Calculated properties

| formula | symmetry | case | method | remark | DMFT plasma frequency from the optical conductivity below 0.5 eV [eV] |
|---|---|---|---|---|---|
| LiMn3Te4 | Pm-3m | double counting: fixed, bands: r2scan, kelvin: 600, wavelength: 5000 | r2SCAN+DMFT at 600 K with no U on the anions and a fixed double counting, paramagnetic, from the conductivity under 0.5 eV | - | 2.61 |
| Mn2V3O8 | C2/m | double counting: fixed, bands: r2scan, kelvin: 600, wavelength: 633 | r2SCAN+DMFT at 600 K with no U on the anions and a fixed double counting, paramagnetic, from the conductivity under 0.5 eV | as a metal, which may be false | 1.49 |
| ErCo2B2 | I4/mmm | double counting: fixed, bands: r2scan, kelvin: 600, wavelength: 5000 | r2SCAN+DMFT at 600 K with a fixed double counting, paramagnetic, from the conductivity under 0.5 eV | - | 4.40 |
| ε-titanium monoxide | - | double counting: following, kelvin: 600, wavelength: 365 | r2SCAN+DMFT at 600 K with no U on the anions, paramagnetic, from the conductivity under 0.5 eV | - | 1.76 |